Within phonons alone in r²SCAN, at 300 K, tetragonal Cu3SiS4 [I-42m] is found to have an electron MFP at 300 K (r²SCAN, incl. SOC correction if any) of 3.9 nm and a r2SCAN electron-phonon resistivity at 300 K, SOC-corrected where applicable of 59.51 micro-ohm cm.
orthorhombic La4GeTe3 [Cmmm] was studied in the Boltzmann equation for a metal (on r²SCAN's electron-phonon coupling, with PBEsol's spin-orbit correction), where its electron MFP at 300 K (r²SCAN, incl. SOC correction if any) equals 7.9 nm, its ρph(300 K) equals 37.06 micro-ohm cm, its electrical resistivity of a square nanowire 8 nm wide at 300 K (r2SCAN, with any SOC correction) equals 58.2 micro-ohm cm, its electron Drude lifetime τD at T = 300 K from r2SCAN, with spin–orbit correction if any equals 14.0 fs, its ratio of worst-direction to best-direction resistivity in r2SCAN, after any SOC correction equals 1.06 and its minimum over directions of the phonon-limited resistivity ρ at 300 K (r2SCAN, with SOC correction if any) equals 35.97 micro-ohm cm.